## AsMnS$_4$ (C2/m)
r²SCAN+rVV10 results
min. optical phonon freq. at Γ (imag. as negative): 130.5 1/cm

## Cl$_3$NbTi$_2$ (C2/m)
r²SCAN+D4 results
layer exfoliation energy: 12.9 meV Å⁻²
exfoliation energy E$_{exf}$ (dispersion term omitted): 3.1 meV Å⁻²

## Au$_3$Pt$_2$ (R-3m), (0001)-plane biaxial strain: +2%, cell clamped out of plane
DFT (PBEsol) results
remark: without LO-TO splitting
ω$_{max}$(Γ): 156 1/cm

## O$_3$RbReS (P2$_1$/c)
DFT (r2SCAN) results
energy above the ground-state hull: 72 meV/atom
cohesive energy: 4.98 eV atom⁻¹
D$_{calc}$: 4.46 g/cc
formation energy per atom including spin-orbit coupling: -1.679 eV atom⁻¹

## AlCoLiF₆ (P4₂nm)
r²SCAN+U results
average QTAIM atomic volume of Li: 2.9 Å³
average QTAIM atomic volume of Co: 9.1 Å³
average QTAIM atomic volume of Al: 3.0 Å³
average QTAIM atomic volume of F: 12.9 Å³

## film of NbN (10-10) (P-6m2) on 4H SiC (10-10)
r²SCAN+rVV10 with HSE06 band edges results
remark: this method failed a lab check: a barrier's change between two metals on one substrate
n-type SBH: 1.18 eV
p-type SBH: 1.96 eV

## CsKSn2Bi2 (P3m1)
r²SCAN shifted to the HSE06 gap with spin–orbit coupling results
long-wavelength limit of the optical refractive index n$_∞$: 4.25
high-frequency dielectric constant: 18.1
RI at 589 nm: 3.74
zero-frequency electronic birefringence Δn(0): 0.891
birefringence at a wavelength of 589 nm: 0.927
photon energy hν at the 1 per micron onset of direct absorption: 0.26 eV

## GeHfZn$_2$ (P4/mmm)
DFT (r2SCAN) results
interband part of Im ε(ω) at a photon energy of 3 eV: 20
interband part of Im ε(ω) at a photon energy of 5 eV: 11

## clinoenstatite (magnesium metasilicate), Si vacancy, Wyckoff 4e, x = 0.46, y = 0.16, z = 0.25
r²SCAN with HSE06 band edges results
remark: further charges may be stable
(+2/+1) defect level above the top of the valence band: 0.59 eV
(+2/+1) defect level below the bottom of the conduction band: 6.14 eV
(+1/0) defect level above the top of the valence band: 1.76 eV
(+1/0) defect level below the bottom of the conduction band: 4.96 eV
(-3/-4) defect level above the top of the valence band: 4.00 eV
(-3/-4) defect level below the bottom of the conduction band: 2.72 eV

## CuLiS (P6$_3$/mmc)
DFT (r2SCAN) results
in-plane strain for the best match to the Si(111) substrate without symmetry breaking: 0.1 %
minimum matching area on Si(111) within 2% lattice mismatch: 13 Å²
lattice mismatch strain with Si(111) for the best simple match that retains symmetry: 0.1 %
misfit strain for the best simple lattice match to Si(111): 0.1 %

## CaNi$_4$O$_8$ (R-3m)
r²SCAN+U results
rms displacement of Ca along c at 298 K: 0.083 Å
rms displacement of Ca perpendicular to c at 298 K: 0.097 Å
rms displacement of Ni along c at 298 K: 0.088 Å
rms displacement of Ni perpendicular to c at 298 K: 0.052 Å
rms displacement of O along c at 298 K: 0.092 Å
rms displacement of O perpendicular to c at 298 K: 0.067 Å

## AgCl$_4$Cs$_5$ (I4/mmm)
hybrid DFT (HSE06) results
min. optical phonon freq. at Γ (imag. as negative): 16.51 1/cm

## Cs$_2$IrNa$_2$O$_4$ (C2/m)
r²SCAN shifted to the HSE06 gap results
refractive index n for 589 nm light polarised at 25° to the c axis: 2.01
refractive index for 589 nm light polarised at an angle of 26° to the b-axis: 2.08
refractive index n at 9° from [100] (λ = 589 nm): 2.16

## GdFeB4 (Pbam)
DFT (r2SCAN) results
remark: metallic, and in good metals electrons carry most of the heat
v$_l$: 7.74 km s⁻¹
transverse elastic wave velocity v$_t$: 5.01 km s⁻¹
mean acoustic wave velocity: 5.50 km s⁻¹
Debye temperature θ$_D$: 765 K
minimum lattice contribution to the thermal conductivity: 2.2 W m⁻¹ K⁻¹

## AgAu4 (C2/m)
DFT (r2SCAN) results
average imaginary part of the interband relative permittivity (800–2500 nm): 13

## Bi6MnTe10 (R-3m)
hybrid DFT (HSE06) results
calculated bandgap: 0.9 eV

## hP16-tungsten triboride
DFT (r2SCAN) results
worst-axis resistivity scaling figure of merit ρ$_0$ × λ: 53.3 ×10⁻¹⁶ Ω m²

## Na2TlPuCl6 (R3)
r²SCAN+rVV10 results
E$_{form}$: -2.1 eV atom⁻¹

## Al$_2$Au$_3$Sr$_3$ (Cmcm)
DFT (r2SCAN) results
stiffness matrix element C$_{11}$: 88.7 GPa
stiffness matrix element C$_{12}$: 40.1 GPa
stiffness matrix element C$_{13}$: 20.6 GPa
stiffness matrix element C$_{22}$: 52.4 GPa
stiffness matrix element C$_{23}$: 31.4 GPa
stiffness matrix element C$_{33}$: 72.9 GPa

## amorphous WO3, interstitial Cl, mean over sites, Fermi level at the valence band's top, against Cl2 molecules
DFT (r2SCAN) results
remark: the same calculation in HSE06 failed its lab check; a learned potential made the glass
formation energy in charge state +1: -1.02 eV
formation energy in charge state 0: 0.69 eV
formation energy in charge state -1: 1.31 eV

## Bi$_{10}$O$_{24}$Se$_3$ (C2), electrons as charge carriers
HSE06 with spin–orbit coupling results
(PF/τ)_max (300 K): 5.2 ×10¹⁰ W/(m K² s)
(PF/τ)_max (600 K): 9.5 ×10¹⁰ W/(m K² s)
(PF/τ)_max (900 K): 12 ×10¹⁰ W/(m K² s)

## cubic vanadium monoxide
r²SCAN+D4 results
longitudinal sound speed: 7.51 km s⁻¹
shear-wave speed: 4.18 km s⁻¹
Debye temperature θ$_D$: 620 K
measured: Debye temperature 614 K

## B$_2$CrGaO$_6$ (R-3)
hybrid DFT (HSE06) results
calculated bandgap: 5.1 eV

## MnCo2Ni8 (C2/m)
r²SCAN with spin–orbit coupling results
magnetization due to electron spin: 1.28 T